DFT results

## Cu₃Ni₃S₈ [R3̄m]
r2SCAN+SOC results
spin magnetization μ₀M: 0.08 T

## Ni₁₄RuIr [Amm2]
r2SCAN+SOC results
spin magnetization μ₀M: 0.73 T

## NbMo₃Fe₈ [P3m1]
r2SCAN+SOC results
spin magnetization μ₀M: 1.54 T

## ThMn12-type YCo₁₂
r2SCAN+SOC results
spin magnetization μ₀M: 1.55 T

## YCo₂As₂ [P4/nmm]
r2SCAN+SOC results
spin magnetization μ₀M: 0.13 T

## Fe₃Rh₁₂Ga [P4/mmm]
r2SCAN+SOC results
spin magnetization μ₀M: 0.20 T

## MnFe₄Zn [P3̄m1]
r2SCAN+SOC results
spin magnetization μ₀M: 2.15 T

## Zr₂FeCo [P4/mmm]
r2SCAN+SOC results
spin magnetization μ₀M: 0.24 T

## MgFeIr₂ [P4/mmm]
r2SCAN+SOC results
spin magnetization μ₀M: 0.88 T

## Mo₆Mn₆C [Fd3̄m]
r2SCAN+SOC results
spin magnetization μ₀M: 0.40 T

## Y2WCrSi2C [Cm]
r2SCAN+SOC results
spin magnetization μ₀M: 0.07 T

## Mg2Co3Ni [R-3m]
r2SCAN+SOC results
spin magnetization μ₀M: 0.77 T

## MoFeIr₂ [I4/mmm]
r2SCAN+SOC results
spin magnetization μ₀M: 0.55 T

## Nb₃Co₈Pt [P3m1]
r2SCAN+SOC results
spin magnetization μ₀M: 1.05 T

## Fe₃Ni₄Rh [Pmma]
r2SCAN+SOC results
spin magnetization μ₀M: 1.58 T

## MnNi5Ge [P4/mmm]
r2SCAN+SOC results
spin magnetization μ₀M: 0.71 T